Calculations on YMgAgAs2 in P3m1 with r²SCAN+rVV10 yield a cell volume (5 atoms) of 109.0 Å³.
With SevenNet-l3i5+D3(BJ) (machine-learned potential), we obtain for C<sub>10</sub>H<sub>5</sub>F<sub>5</sub>Fe in P2<sub>1</sub>/m a cell volume of 424.7 Å³ and a number of atoms in the cell of 42.
With GGA-PBEsol, we obtain for SrSnSe<sub>2</sub> in P4/mmm a cell volume of 112.6 Å³ and a number of formula units Z of 1.
With MACE-MPA-0 (machine-learned potential), we obtain for Ni<sub>7</sub>RuSi<sub>12</sub> in C222 a cell volume (40 atoms) of 508.9 Å³ and a volume per atom of 12.72 Å³.
With MACE-MPA-0 (machine-learned potential), we obtain for BiCrO<sub>3</sub> in R32 a cell volume (hexagonal axes, 30 atoms) of 403.0 Å³.
With GGA-PBEsol, we obtain for CuInSnTe2Se2 in P1 a cell volume of 201.0 Å³ and a number of atoms in the cell of 7.
With r²SCAN, we obtain for ScIrB<sub>4</sub> in P-6m2 a cell volume (6 atoms) of 59.22 Å³.
Calculations on In<sub>4</sub>PN<sub>3</sub> in P6<sub>3</sub>mc with GGA-PBEsol yield a cell volume of 280.3 Å³ and a number of formula units Z of 2.
Calculations on CeNi in Cmcm with HSEsol+SOC yield a cell volume (8 atoms) of 153.9 Å³.
With OFR2, we obtain for C15 ZrMo<sub>2</sub> in Fd-3m a cell volume of 431.8 Å³ and a number of formula units Z of 8.
With r²SCAN, we obtain for TaPt3Zn2 in P4/mmm a cell volume (6 atoms) of 89.04 Å³.
With r²SCAN, we obtain for NbMn<sub>6</sub>Ge<sub>6</sub> in P6/mmm a cell volume (Z = 1) of 180.8 Å³.
With GFN1-xTB (tight binding), we obtain for TlGa<sub>2</sub>AlAs<sub>4</sub> in I-42m a cell volume of 412.5 Å³, a number of atoms in the cell of 16 and a volume per atom of 25.78 Å³.
With GGA-PBEsol, we obtain for CrWB<sub>2</sub> in Amm2 a cell volume (Z = 2) of 74.44 Å³.
With r²SCAN, we obtain for Ir<sub>5</sub>In<sub>6</sub> in Immm a cell volume of 393.4 Å³ and a number of atoms in the cell of 22.
Calculations on Cs<sub>2</sub>W<sub>6</sub>Br<sub>3</sub>Cl<sub>11</sub> in P31c with r²SCAN yield a cell volume of 1307 Å³, a number of atoms in the cell of 44 and a volume per atom of 29.70 Å³.